Q: What does r2SCAN give for Ti5Si4 (Pnma)?
A: The ρλ product is 30.3 10⁻¹⁶ Ω m², the ρλ along the best axis is 23.6 10⁻¹⁶ Ω m², the ρ × λ (worst-case axis) is 39.1 10⁻¹⁶ Ω m² and the spin polarization of the current (negative for minority spin) is 0.00 %.